crystal  symmetry  functional  result
TcRh  R-3m, no. 166  DFT (PBEsol)  phonon-limited resistivity at 300 K along the best direction 10.43 μΩ cm; ratio of the highest to the lowest resistivity by direction 1.38; phonon-limited resistivity at 77 K by Ziman's formula 1.60 μΩ cm; rise of the phonon-limited resistivity with temperature at 300 K 0.366 % per K; Drude lifetime of the electrons at 300 K 4.9 fs; plasma energy in PBEsol 9.35 eV
Pt2Al3  P-3m1, no. 164  r2SCAN meta-GGA  phonon-limited resistivity at 300 K along the best direction 5.07 μΩ cm
D019 WIr3  -  DFT (PBEsol)  phonon-limited resistivity at 300 K along the best direction 14.14 μΩ cm; ratio of the highest to the lowest resistivity by direction 1.22; phonon-limited resistivity at 77 K by Ziman's formula 2.27 μΩ cm; rise of the phonon-limited resistivity with temperature at 300 K 0.36 % per K; Drude lifetime of the electrons at 300 K 11.8 fs; plasma energy in PBEsol 5.08 eV
LaRuSi  P4/nmm, no. 129  r2SCAN meta-GGA  phonon-limited resistivity at 300 K along the best direction 44.62 μΩ cm
NaGaAl  P4/nmm, no. 129  DFT (PBEsol)  phonon-limited resistivity at 300 K along the best direction 13.15 μΩ cm; ratio of the highest to the lowest resistivity by direction 3.84; phonon-limited resistivity at 77 K by Ziman's formula 2.87 μΩ cm; rise of the phonon-limited resistivity with temperature at 300 K 0.36 % per K; Drude lifetime of the electrons at 300 K 10.6 fs; plasma energy in PBEsol 5.15 eV